DFT results

BLYP predicts that zircon lutetium orthovanadate has a conventional cell volume (Z = 4) of 323.0 Å³.

r²SCAN gives BiLi2IO5 in No. 2 a unit cell volume (Z = 8) of 967.7 Å³.

PET-MAD-S 1.6 (machine-learned potential) gives ordered Sn0.4Ge0.6S0.4Te0.6 in No. 8 a cell volume V of 546.0 Å³, a number of atoms in the cell of 20 and a volume per atom of 27.30 Å³.

r²SCAN predicts that K2AgCuF6 in P21/c has a cell volume V (Z = 2) of 290.8 Å³ and a volume per atom of 14.54 Å³.